Simulation summary

Q: What does DFT (r2SCAN) give for AlTi$_{2}$B$_{6}$ (space group P6/mmm, no. 191)?
A: The unit-cell volume (Z = 1) is 76.50 Å³.

Task: estimate the DFT-PBE result for corundum-type In2O3 (space group R-3c).
Answer: unit cell volume (hexagonal axes) 398.3 Å³, number of atoms in the cell 30 and volume per atom 13.28 Å³